Computed values

r2SCAN+U gives Cs3MnF6 [I4/mmm] a VBM offset between the two spin channels of 2.36 eV and an E_CBM(opposite spin) − E_CBM of 2.01 eV.

r²SCAN predicts that monoclinic K₂IrH₂F₈ [P2₁/c] has a VBM offset between the two spin channels of 0.26 eV and an E_CBM(opposite spin) − E_CBM of 2.26 eV.

r²SCAN gives cubic Cs₂LiFe(CN)₆ [Fm3̄m] a VBM offset between the two spin channels of 0.60 eV and an E_CBM(opposite spin) − E_CBM of 3.36 eV.

r2SCAN+U gives monoclinic CuAu₂F₈ [P2₁/c] a VBM offset between the two spin channels of 0.03 eV and an E_CBM(opposite spin) − E_CBM of 0.38 eV.

r²SCAN predicts that cubic CdMnCr₄S₈ [F4̄3m] has a VBM offset between the two spin channels of 0.35 eV and an E_CBM(opposite spin) − E_CBM of 0.01 eV.

r2SCAN+U predicts that monoclinic RbFeCrF₆ [C2] has a VBM offset between the two spin channels of 1.44 eV and an E_CBM(opposite spin) − E_CBM of 0.78 eV.

r2SCAN+U gives monoclinic NaRuMo₂O₈ [C2/m] a VBM offset between the two spin channels of 0.36 eV and an E_CBM(opposite spin) − E_CBM of 0.82 eV.

r2SCAN+U gives Sr(VO)2(PO4)2·4H2O [Cc] a VBM offset between the two spin channels of 1.43 eV and an E_CBM(opposite spin) − E_CBM of 0.74 eV.

r2SCAN+U predicts that monoclinic Ba₂CaCuSb₂F₁₄ [C2/c] has a VBM offset between the two spin channels of 0.00 eV and an E_CBM(opposite spin) − E_CBM of 2.50 eV.

r2SCAN+U predicts that monoclinic Zn₂NiSeO₆ [C2/c] has a VBM offset between the two spin channels of 0.57 eV and an E_CBM(opposite spin) − E_CBM of 0.07 eV.

r2SCAN+U predicts that tetragonal RhNpO₄ [I4₁md] has a VBM offset between the two spin channels of 0.00 eV and an E_CBM(opposite spin) − E_CBM of 0.50 eV.

r2SCAN+U predicts that Li4Fe2Cr3Ti3O16 [P1] has a VBM offset between the two spin channels of 0.75 eV and an E_CBM(opposite spin) − E_CBM of 1.73 eV.

r²SCAN gives triclinic Ba₂PbAmO₆ [P1̄] a VBM offset between the two spin channels of 1.53 eV and an E_CBM(opposite spin) − E_CBM of 1.15 eV.

r2SCAN+U gives triclinic CaFe₂NpO₆ [P1] a VBM offset between the two spin channels of 0.04 eV and an E_CBM(opposite spin) − E_CBM of 0.24 eV.

r2SCAN+U predicts that trigonal Mg₂NiO₃ [P3̄m1] has a VBM offset between the two spin channels of 0.46 eV and an E_CBM(opposite spin) − E_CBM of 0.46 eV.

r2SCAN+U gives monoclinic Na₂V(CO₃)(PO₄) [P2₁] a VBM offset between the two spin channels of 1.76 eV and an E_CBM(opposite spin) − E_CBM of 1.24 eV.

r2SCAN+U+rVV10 predicts that orthorhombic VO(SO₄)·5H₂O has a VBM offset between the two spin channels of 1.13 eV and an E_CBM(opposite spin) − E_CBM of 0.76 eV.

r²SCAN predicts that tetragonal BiMnPa₂O₈ [I4̄] has a VBM offset between the two spin channels of 0.59 eV and an E_CBM(opposite spin) − E_CBM of 1.56 eV.

r2SCAN+rVV10 gives triclinic C₁₄H₁₄CuN₄O₈ [P1̄] a VBM offset between the two spin channels of 0.77 eV and an E_CBM(opposite spin) − E_CBM of 1.78 eV.

r2SCAN+U predicts that K2Cu(SO4)Cl2 [Pnma] has a VBM offset between the two spin channels of 0.20 eV and an E_CBM(opposite spin) − E_CBM of 3.44 eV.

r2SCAN+U gives orthorhombic Rb₂NaTiF₆ [Immm] a VBM offset between the two spin channels of 4.55 eV and an E_CBM(opposite spin) − E_CBM of 0.62 eV.

r²SCAN gives Ba2Ag2F7 [C2/m] a VBM offset between the two spin channels of 0.25 eV and an E_CBM(opposite spin) − E_CBM of 3.12 eV.

r2SCAN+rVV10 predicts that triclinic C₁₀H₁₄MnN₄O₈ [P1̄] has a VBM offset between the two spin channels of 2.55 eV and an E_CBM(opposite spin) − E_CBM of 0.06 eV.

r2SCAN+U+rVV10 gives TlBaCrCl6 [P-31c] a VBM offset between the two spin channels of 0.01 eV and an E_CBM(opposite spin) − E_CBM of 1.28 eV.

r2SCAN+U gives monoclinic Li₄MnSi₂O₇ [Cc] a VBM offset between the two spin channels of 0.91 eV and an E_CBM(opposite spin) − E_CBM of 0.49 eV.

r²SCAN gives monoclinic SbP₄O₁₂ [P2₁] a VBM offset between the two spin channels of 1.31 eV and an E_CBM(opposite spin) − E_CBM of 4.19 eV.

r2SCAN+rVV10 predicts that monoclinic RbCdRuCl₆ [C2] has a VBM offset between the two spin channels of 0.35 eV and an E_CBM(opposite spin) − E_CBM of 1.35 eV.

r2SCAN+U predicts that monoclinic BaZnVF₇ [P2₁/c] has a VBM offset between the two spin channels of 2.16 eV and an E_CBM(opposite spin) − E_CBM of 1.24 eV.

r2SCAN+U+rVV10 gives monoclinic Rb₃PbCr₂Br₉ [Cm] a VBM offset between the two spin channels of 1.66 eV and an E_CBM(opposite spin) − E_CBM of 1.97 eV.

r2SCAN+U predicts that InPuSn2Br8 [P-1] has a VBM offset between the two spin channels of 0.09 eV and an E_CBM(opposite spin) − E_CBM of 1.27 eV.

r2SCAN+rVV10 gives C8H14N4NiO8 [C2/c] a VBM offset between the two spin channels of 0.12 eV and an E_CBM(opposite spin) − E_CBM of 0.10 eV.

r²SCAN predicts that hexagonal K₃EuSi₂O₇ [P6₃/mmc] has a VBM offset between the two spin channels of 0.30 eV and an E_CBM(opposite spin) − E_CBM of 3.21 eV.